With G0W0 with spin-orbit coupling, we obtain for S5Se4 in C2 a calculated band gap of 2.61 eV. With r2SCAN+rVV10, we obtain for KNa2CuO2 in I4mm a volume of 16.5 Å³/atom.